Simulation summary

Compound & Space group & Functional & Spread of the onset of absorption between polarisations [eV] & Electronic permittivity by independent particles & Limiting solar efficiency of a film 500 nm thick [%] & Absorption coefficient at 589 nm [per μm] \\
\hline
HgCdTe$_{2}$ & No. 115 & r²SCAN+rVV10 with independent particles and HSE06's gap & 0.01 & 9.58 & 22.9 & 10.02 \\